First-principles data

Formula; Space group; System; Theory; Remark; Seebeck coefficient (1e+18 cm⁻³ doping, 600 K) [μV/K]; Seebeck coefficient (1e+19 cm⁻³ doping, 600 K) [μV/K]; Seebeck coefficient (1e+20 cm⁻³ doping, 600 K) [μV/K]; Seebeck coefficient (1e+21 cm⁻³ doping, 600 K) [μV/K]
hexagonal Ba4OCl6; P6_3mc; conduction electrons; HSE06 + spin-orbit coupling; -; -498; -304; -147; -91
monoclinic BiPO4; P2_1/m; conduction electrons; r2SCAN + spin-orbit coupling; -; -767; -569; -371; -178
trigonal Sr2CaS3; P-3m1; conduction electrons; r2SCAN + spin-orbit coupling; -; -589; -391; -202; -63
monoclinic SrBi2F8; C2/m; conduction electrons; r2SCAN + spin-orbit coupling; -; -784; -585; -387; -188
orthorhombic Ba2HfO4; Pbam; mobile holes (h⁺); r2SCAN + spin-orbit coupling; -; 789; 591; 393; 201
tetragonal LaB2C2; P4/mbm; mobile holes (h⁺); r2SCAN + spin-orbit coupling; The undoped crystal's own electrons and holes change the coefficient by 10 μV/K or more up to 10²¹ per cm³ at 300 K, up to 10²¹ at 600 K and up to 10²¹ at 900 K, and the second set's often at heavier doping and lower temperature too. Those values, of which some even have their sign reversed, hang on the overlap, and on giving electrons and holes the same relaxation time. r2SCAN can close a real gap; -8; -8; -8; -8
tetragonal Ba3ZnON2; P4/mmm; conduction electrons; r2SCAN + spin-orbit coupling; The undoped crystal's own electrons and holes change the coefficient by 10 μV/K or more up to 10¹⁸ per cm³ at 600 K and up to 10¹⁹ at 900 K, and the second set's often at heavier doping and lower temperature too. Those values hang on the gap, and on giving electrons and holes the same relaxation time. r2SCAN usually makes a gap too narrow. HSE06 gives these bands a gap of 1.21 eV; -524; -396; -208; -73
Cs2AgTaS4; Fddd; electrons; r2SCAN + spin-orbit coupling; -; -733; -535; -337; -146
cubic ZrOS; P2_13; mobile holes (h⁺); HSE06 + spin-orbit coupling; -; 659; 461; 271; 119